Simulation summary

NaCu3TiSe4 [P-43m] / r2SCAN meta-GGA / net magnetisation per formula unit 0.00 μB
RbLuCuS3 [Cmcm] / r2SCAN meta-GGA / net magnetisation per formula unit 0.00 μB
LiCo4CuSi2 [P4/mmm] / r2SCAN meta-GGA (remark: the magnetic order is undecided) / net magnetisation per formula unit 0.00 μB
Ruddlesden-Popper Sr3Fe2O6 / HISS (remark: not the ground state) / net magnetisation per formula unit 10.00 μB
K2MnSe2 [Ibam] / r2SCAN meta-GGA / net magnetisation per formula unit 0.00 μB
Co2AlGe [P4/mmm] / LAK / net magnetisation per formula unit 1.40 μB
YW4B [P21/c] / r2SCAN meta-GGA / net magnetisation per formula unit 0.00 μB
LiSrGaAs2 [P2/m] / r2SCAN meta-GGA / net magnetisation per formula unit 0.00 μB
manganese monogermanide [P63/mmc] / r2SCAN meta-GGA / net magnetisation per formula unit 3.07 μB
BaSO4 [I-42m] / r2SCAN meta-GGA / net magnetisation per formula unit 0.00 μB
AlSi3 [P63/mmc] / r2SCAN meta-GGA / net magnetisation per formula unit 0.00 μB
LaHfTaO6 [P312] / r2SCAN meta-GGA / net magnetisation per formula unit 0.00 μB